{"formula": "Au2SnGeBr6", "sg": "R-3", "xc": "DFT-PBEsol", "unit cell volume (hexagonal axes) [Å³]": 888.8, "number of atoms in the cell": 30, "volume per atom [Å³]": 29.63}
{"formula": "tetragonal BeSb2", "sg": "P4_12_12", "xc": "DFT-r2SCAN", "unit cell volume (24 atoms) [Å³]": 640.6, "volume per atom [Å³]": 26.69}
{"formula": "hexagonal BaZnOTe", "sg": "P6_3mc", "xc": "DFT-PBEsol", "unit cell volume (8 atoms) [Å³]": 200.5}
{"formula": "rhombohedral Li3CuF6", "sg": "R3", "xc": "DFT-r2SCAN", "unit cell volume (hexagonal axes, Z = 3) [Å³]": 283.0}
{"formula": "tetragonal BeZnS2", "sg": "P-4m2", "xc": "DFT-PBE", "unit cell volume (4 atoms) [Å³]": 68.70}
{"formula": "monoclinic KRbCd2Ru2Cl12", "sg": "C2", "xc": "PET-OMat-S (machine-learned potential)", "unit cell volume (36 atoms) [Å³]": 1089}
{"formula": "orthorhombic FrNdCdPo3", "sg": "Cmcm", "xc": "r2SCAN+rVV10", "unit cell volume (24 atoms) [Å³]": 987.6}
{"formula": "tetragonal Sr2ZrSnO6", "sg": "P4/mmm", "xc": "PET-OMat-S (machine-learned potential)", "unit cell volume (Z = 1) [Å³]": 142.3}
{"formula": "chalcopyrite ZnSiP2", "sg": "I-42d", "xc": "r2SCAN+rVV10", "unit cell volume (Z = 4) [Å³]": 300.0}
{"formula": "orthorhombic Nb2AsP", "sg": "Imm2", "xc": "DFT-PBEsol", "unit cell volume [Å³]": 130.7, "number of formula units Z": 2}
{"formula": "monoclinic PdSn4As2", "sg": "C2/m", "xc": "r2SCAN+rVV10", "unit cell volume (Z = 2) [Å³]": 352.1}
{"formula": "cubic LaAu4In", "sg": "F-43m", "xc": "DFT-PBEsol", "unit cell volume (Z = 4) [Å³]": 494.2}
{"formula": "trigonal CaMg2S3", "sg": "P-3m1", "xc": "PET-OMat-S+D3(BJ) (machine-learned potential)", "unit cell volume (Z = 1) [Å³]": 112.6}
{"formula": "TlIBr6", "sg": "R-3m", "xc": "DFT-PBEsol", "unit cell volume (hexagonal axes, Z = 3) [Å³]": 896.1}
{"formula": "orthorhombic In2GaN3", "sg": "Immm", "xc": "DFT-r2SCAN", "unit cell volume (Z = 2) [Å³]": 139.7}
{"formula": "C8H8BrNSe2", "sg": "P21", "xc": "rVV10", "unit cell volume (40 atoms) [Å³]": 506.3}
{"formula": "antiperovskite MnFe3N", "xc": "DFT-r2SCAN", "unit cell volume [Å³]": 56.10, "number of atoms in the cell": 5, "volume per atom [Å³]": 11.22}
{"formula": "cubic rubidium germanium bromide", "sg": "Pm-3m", "xc": "DFT (LDA)", "unit cell volume (Z = 1) [Å³]": 155.9, "volume per atom [Å³]": 31.19}
{"formula": "trigonal MnRu2CoGe2", "sg": "P3m1", "xc": "DFT-PBEsol", "unit cell volume (Z = 1) [Å³]": 76.62, "volume per atom [Å³]": 12.77}
{"formula": "trigonal InGaSb2", "sg": "P3m1", "xc": "PET-MAD-S 1.6 (machine-learned potential)", "unit cell volume [Å³]": 127.9, "number of formula units Z": 1}
{"formula": "PaNi2B2C", "sg": "I4/mmm", "xc": "DFT-r2SCAN", "unit cell volume (Z = 2) [Å³]": 129.8, "volume per atom [Å³]": 10.82}
{"formula": "ZrTi3Si4", "sg": "Pm", "xc": "DFT (LDA)", "unit cell volume (8 atoms) [Å³]": 119.8, "volume per atom [Å³]": 14.97}
{"formula": "FeIn2Se4", "sg": "I-42m", "xc": "DFT-r2SCAN", "unit cell volume [Å³]": 390.9, "number of atoms in the cell": 14, "volume per atom [Å³]": 27.92}
{"formula": "orthorhombic Ba3GeS5", "sg": "Pnma", "xc": "RPBE", "unit cell volume (Z = 4) [Å³]": 1079}